Computed values

HfGe (No. 225); r2SCAN; square root of the per-axis mean-square displacement (MSD) of Hf at 298 K 0.071 Å; square root of the per-axis mean-square displacement (MSD) of Ge at 298 K 0.069 Å
Ca$_2$YNbO$_6$ (No. 14); r2SCAN; square root of the per-axis mean-square displacement (MSD) of Ca at 298 K 0.090 Å; square root of the per-axis mean-square displacement (MSD) of Y at 298 K 0.067 Å; square root of the per-axis mean-square displacement (MSD) of Nb at 298 K 0.059 Å; square root of the per-axis mean-square displacement (MSD) of O at 298 K 0.090 Å
ZnInCrS4 (Imma); r2SCAN; square root of the per-axis mean-square displacement (MSD) of Zn at 298 K 0.097 Å; square root of the per-axis mean-square displacement (MSD) of In at 298 K 0.094 Å; square root of the per-axis mean-square displacement (MSD) of Cr at 298 K 0.077 Å; square root of the per-axis mean-square displacement (MSD) of S at 298 K 0.083 Å
InSbO4 (P21/c); r2SCAN; square root of the per-axis mean-square displacement (MSD) of In at 298 K 0.065 Å; square root of the per-axis mean-square displacement (MSD) of Sb at 298 K 0.052 Å; square root of the per-axis mean-square displacement (MSD) of O at 298 K 0.077 Å
Rb$_2$MnF$_5$ (No. 123); r²SCAN+U; square root of the per-axis mean-square displacement (MSD) of Rb at 298 K 0.161 Å; square root of the per-axis mean-square displacement (MSD) of Mn at 298 K 0.109 Å; square root of the per-axis mean-square displacement (MSD) of F at 298 K 0.158 Å
Mg$_6$ZnCoO$_8$ (No. 123); r²SCAN+U; square root of the per-axis mean-square displacement (MSD) of Mg at 298 K 0.065 Å; square root of the per-axis mean-square displacement (MSD) of Zn at 298 K 0.068 Å; square root of the per-axis mean-square displacement (MSD) of Co at 298 K 0.061 Å; square root of the per-axis mean-square displacement (MSD) of O at 298 K 0.065 Å
Ca$_4$Ta$_2$O$_9$ (No. 165); r2SCAN; square root of the per-axis mean-square displacement (MSD) of Ca at 298 K 0.079 Å; square root of the per-axis mean-square displacement (MSD) of Ta at 298 K 0.063 Å; square root of the per-axis mean-square displacement (MSD) of O at 298 K 0.083 Å
Rb$_2$Mn$_3$Se$_4$ (No. 72); r²SCAN+rVV10; square root of the per-axis mean-square displacement (MSD) of Rb at 298 K 0.148 Å; square root of the per-axis mean-square displacement (MSD) of Mn at 298 K 0.118 Å; square root of the per-axis mean-square displacement (MSD) of Se at 298 K 0.120 Å
CeB2C (R-3m); r2SCAN; square root of the per-axis mean-square displacement (MSD) of Ce at 298 K 0.059 Å; square root of the per-axis mean-square displacement (MSD) of B at 298 K 0.069 Å; square root of the per-axis mean-square displacement (MSD) of C at 298 K 0.068 Å
Zn$_3$Fe$_8$GaO$_{16}$ (No. 6); r²SCAN+U; square root of the per-axis mean-square displacement (MSD) of Zn at 298 K 0.074 Å; square root of the per-axis mean-square displacement (MSD) of Fe at 298 K 0.069 Å; square root of the per-axis mean-square displacement (MSD) of Ga at 298 K 0.063 Å; square root of the per-axis mean-square displacement (MSD) of O at 298 K 0.071 Å
AgMnCr$_4$S$_8$ (No. 216); r2SCAN; square root of the per-axis mean-square displacement (MSD) of Ag at 298 K 0.106 Å; square root of the per-axis mean-square displacement (MSD) of Mn at 298 K 0.093 Å; square root of the per-axis mean-square displacement (MSD) of Cr at 298 K 0.087 Å; square root of the per-axis mean-square displacement (MSD) of S at 298 K 0.090 Å
Sr2CoWO6 (P21/c); r²SCAN+U; square root of the per-axis mean-square displacement (MSD) of Sr at 298 K 0.088 Å; square root of the per-axis mean-square displacement (MSD) of Co at 298 K 0.068 Å; square root of the per-axis mean-square displacement (MSD) of W at 298 K 0.058 Å; square root of the per-axis mean-square displacement (MSD) of O at 298 K 0.092 Å
EuCdB$_5$O$_{10}$ (No. 14); r2SCAN; square root of the per-axis mean-square displacement (MSD) of Eu at 298 K 0.074 Å; square root of the per-axis mean-square displacement (MSD) of Cd at 298 K 0.079 Å; square root of the per-axis mean-square displacement (MSD) of B at 298 K 0.070 Å; square root of the per-axis mean-square displacement (MSD) of O at 298 K 0.078 Å
CsAlSiO$_4$ (No. 33); r2SCAN; square root of the per-axis mean-square displacement (MSD) of Cs at 298 K 0.136 Å; square root of the per-axis mean-square displacement (MSD) of Al at 298 K 0.081 Å; square root of the per-axis mean-square displacement (MSD) of Si at 298 K 0.079 Å; square root of the per-axis mean-square displacement (MSD) of O at 298 K 0.121 Å
Ag$_3$VTe$_4$ (No. 215); r²SCAN+rVV10; square root of the per-axis mean-square displacement (MSD) of Ag at 298 K 0.179 Å; square root of the per-axis mean-square displacement (MSD) of V at 298 K 0.125 Å; square root of the per-axis mean-square displacement (MSD) of Te at 298 K 0.156 Å
L-antimony(III) oxide fluoride (No. 62); r²SCAN+rVV10; square root of the per-axis mean-square displacement (MSD) of Sb at 298 K 0.099 Å; square root of the per-axis mean-square displacement (MSD) of O at 298 K 0.125 Å; square root of the per-axis mean-square displacement (MSD) of F at 298 K 0.156 Å